Simulation summary

DFT-r2SCAN gives BaSrPd4 [F-43m] a mean Bader basin volume (Ba) of 23.2 Å³, a mean Bader basin volume (Sr) of 17.7 Å³ and a mean Bader basin volume (Pd) of 21.0 Å³.
DFT-r2SCAN predicts that Ca2YIn9 [P4/mmm] has a mean Bader basin volume (Ca) of 14.4 Å³, a mean Bader basin volume (Y) of 17.6 Å³ and a mean Bader basin volume (In) of 28.5 Å³.
r2SCAN+rVV10 predicts that Cl4 H4 In1 N1 [I41/a] has a mean Bader basin volume (N) of 14.9 Å³, a mean Bader basin volume (H) of 2.9 Å³, a mean Bader basin volume (In) of 16.0 Å³ and a mean Bader basin volume (Cl) of 33.5 Å³.
DFT-r2SCAN gives ordered W0.8Mo0.2Cr [P4/mmm] a mean Bader basin volume (W) of 16.6 Å³, a mean Bader basin volume (Mo) of 15.6 Å³ and a mean Bader basin volume (Cr) of 10.8 Å³.